formula; symmetry; system; method; result
CaNi2Zn2; I4/mmm; wavelength: 633, thickness: 10; DFT-PBEsol; "minimum plasma energy over polarizations 4.48 eV; ratio of the second-largest to the largest principal plasma energy 1; 633 nm reflectivity 64 %; negative of the ratio of the real to the imaginary part of the permittivity at 633 nm 0.47; CIELAB lightness 82; CIELAB red–green component 2"
GaKAs; No. 187; -; DFT-r2SCAN; "minimum plasma energy over polarizations 2.46 eV; solar-weighted absorptance of a planar surface 54 %; negative of the ratio of the real to the imaginary part of the permittivity at 555 nm 0.00; 555 nm reflectivity 16 %; T_vis (daylight, 10 nm thick film) 62 %; reflectance difference between polarizations at 555 nm 15 points"
TcMo3; No. 225; wavelength: 633, thickness: 10; DFT-r2SCAN; "minimum plasma energy over polarizations 7.98 eV; 633 nm reflectivity 48 %; negative of the ratio of the real to the imaginary part of the permittivity at 633 nm 0.00; CIELAB lightness 82; CIELAB red–green component -8; color coordinate b* -4"
GaAuY; No. 62; wavelength: 633, thickness: 10; DFT-PBE; "minimum plasma energy over polarizations 3.72 eV; 633 nm reflectivity 51 %; negative of the ratio of the real to the imaginary part of the permittivity at 633 nm 0.15; CIELAB lightness 74; CIELAB red–green component 2; color coordinate b* 5"
PtMg2P; No. 194; wavelength: 633, thickness: 10; DFT-PBEsol; "minimum plasma energy over polarizations 3.74 eV; negative of the ratio of the real to the imaginary part of the permittivity at 633 nm 0.00"
Tl3Y2O2; No. 139; wavelength: 633, thickness: 10; r²SCAN+rVV10; "minimum plasma energy over polarizations 0.67 eV; 633 nm reflectivity 67 %; negative of the ratio of the real to the imaginary part of the permittivity at 633 nm 0.04; CIELAB lightness 82; CIELAB red–green component 6; color coordinate b* 4"
YNaI3; No. 188; -; r²SCAN+rVV10; "minimum plasma energy over polarizations 0.85 eV; solar-weighted absorptance of a planar surface 78 %"
AlGa2Mg2; No. 127; wavelength: 250, thickness: 10; DFT-PBEsol; "minimum plasma energy over polarizations 7.57 eV; ratio of the second-largest to the largest principal plasma energy 0.95; 250 nm reflectivity 83 %; negative of the ratio of the real to the imaginary part of the permittivity at 250 nm 3.10; CIELAB lightness 92; CIELAB red–green component -3"